First-principles data

Task: estimate the r2SCAN result for γ′-Fe4N in Pm-3m.
Answer: magnetic moment 10.90 μB per formula unit

Q: What does PBEsol give for Cu24Ge7Se in Imm2?
A: The magnetic moment is 0.00 μB per formula unit.